{"compound": "Y3MnGaS7", "space_group": "P63", "method": "r²SCAN", "average partial charge on yttrium by Bader partitioning [e]": 2.06, "average partial charge on manganese by Bader partitioning [e]": 1.20, "average partial charge on gallium by Bader partitioning [e]": 1.33, "average partial charge on sulfur by Bader partitioning [e]": -1.24}
{"compound": "SrLuAgS3", "space_group": "C2/m", "method": "r²SCAN", "average partial charge on silver by Bader partitioning [e]": 0.37, "average partial charge on strontium by Bader partitioning [e]": 1.55, "average partial charge on lutetium by Bader partitioning [e]": 2.00, "average partial charge on sulfur by Bader partitioning [e]": -1.31}
{"compound": "LaIrGe", "space_group": "P213", "method": "r²SCAN", "average partial charge on lanthanum by Bader partitioning [e]": 1.58, "average partial charge on iridium by Bader partitioning [e]": -1.48, "average partial charge on germanium by Bader partitioning [e]": -0.09}
{"compound": "W3Al4", "space_group": "I4/mmm", "method": "r²SCAN", "average partial charge on tungsten by Bader partitioning [e]": -1.59, "average partial charge on aluminum by Bader partitioning [e]": 1.19}